First-principles data

CIn5P4 (space group I4/m, no. 87) was studied in PBEsol, where its cell volume (20 atoms) equals 378.4 Å³ and its volume per atom equals 18.92 Å³.
Ba4SrCaO6 (space group C2/m) was studied in r²SCAN, where its cell volume (24 atoms) equals 463.5 Å³ and its volume per atom equals 19.31 Å³.
the Mn-Fe-Ni compound MnFe2Ni3 (space group P2/m, no. 10) was studied in PET-OMat-S (machine-learned potential), where its cell volume equals 68.46 Å³, its number of formula units Z equals 1 and its volume per atom equals 11.41 Å³.
the bismuth niobium selenide BiNbSe4 (space group P3, no. 143) was studied in r2SCAN+rVV10, where its cell volume (Z = 12) equals 1875 Å³.
the Ni-Pt-Sn compound NiPtSn2 (space group P-3m1, no. 164) was studied in r²SCAN, where its cell volume (4 atoms) equals 74.48 Å³.
Within HSE06, Cs2HfF6 (space group P-3m1) is found to have a cell volume (Z = 1) of 184.6 Å³.
the iron cobalt germanide Fe2Co3Ge (space group P-3m1, no. 164) was studied in r²SCAN, where its cell volume (Z = 2) equals 138.7 Å³.
Pb2SSe (space group C2/m) was studied in HSE12s, where its cell volume equals 445.6 Å³ and its number of atoms in the cell equals 16.
Within PBEsol, AgScPt2Ga2 (space group P-3m1) is found to have a cell volume (6 atoms) of 96.82 Å³ and a volume per atom of 16.14 Å³.
Within PBE, HfZrNi2Sn2 (space group R3m) is found to have a cell volume (hexagonal axes) of 346.6 Å³ and a number of atoms in the cell of 18.
Within optPBE-vdW, the beryllium tin lead antimonide Be2SnPbSb4 (space group I-4, no. 82) is found to have a cell volume of 476.2 Å³ and a number of atoms in the cell of 16.
α-CdSO4 (space group Pmn21) was studied in PBE, where its cell volume equals 156.4 Å³, its number of atoms in the cell equals 12 and its volume per atom equals 13.03 Å³.